Formula & Symmetry & System & Theory & Result \\
\hline
KLi2P & R3m, no. 160 & - & HSE06 & calculated band gap 1.04 eV \\
AlIn7 & Fm-3m, no. 225 & - & r²SCAN & field gradient Vzz (Al) 0.00 ×10²¹ V/m² \\
C6H34B20N2O2 & P-1 & - & HSE06 & calculated least direct gap 3.96 eV; calculated band gap with spin-orbit coupling 3.90 eV \\
palmierite (K2O8PbS2) & - & - & r²SCAN & electrons per atom (filled shells, S 3p) 1.2; band centre from the valence band top (filled shells, S 3p) -5.99 eV; electrons per atom (filled shells, O 2p) 4.9; band centre from the valence band top (filled shells, O 2p) -2.75 eV \\
PdTe6V & P-1, no. 2 & - & r2SCAN+rVV10 & net magnetic moment 0.00 μB per atom \\
AgRh2Zr & P4/mmm, no. 123 & - & rev-vdW-DF2 & lowest optical phonon at the zone centre (negative if imaginary) 118.1 cm⁻¹ \\
AgPd5Zn6 & Cmmm, no. 65 & - & r²SCAN & absorption of a small sphere in water (400 to 700 nm) 28 μm²/μm³; absorption of a small sphere in water (700 to 1350 nm) 4.2 μm²/μm³ \\
BrIPb & Pnma, no. 62 & point defect H(i), at the defect's most favorable μ limit & r2SCAN+rVV10 with HSE06 band edges & formation energy with Fermi level at valence band top (charge +1) 0.09 eV; formation energy with Fermi level at valence band top (charge 0) 2.76 eV; formation energy with Fermi level at valence band top (charge -1) 4.07 eV \\